DFT results

Zr3V3C5N (space group P4/mmm) was studied in HSE06 hybrid DFT (remark: another spin order may be lower), where its net moment per formula unit equals 2.93 μB.

Within DFT (PBEsol), Co3GaAlIn2 (space group C2/m) (remark: another spin order may be lower) is found to have a net moment of 1.00 μB per formula unit.

Within r2SCAN meta-GGA, CoFe (space group R-3m) is found to have a net moment of 4.70 μB/formula unit.

Within r2SCAN meta-GGA, BaY2Te4 (space group Pnma) is found to have a total spin moment of 0.00 μB/formula unit.

Within r²SCAN+rVV10, Li2Fe5S8 (space group P2) is found to have a magnetic moment of 4.00 μB per formula unit.

Co3TiO5 (space group C2) was studied in r²SCAN+U, where its magnetic moment equals 6.00 μB/formula unit.

KCr2TiF11 (space group C2/m) was studied in PBE+U (remark: another spin order may be lower), where its net magnetic moment per formula unit equals 6.0 μB.

Within SOGGA, C10H22MnN4O16P4 (space group P-1) is found to have a magnetic moment of 5.00 μB/formula unit.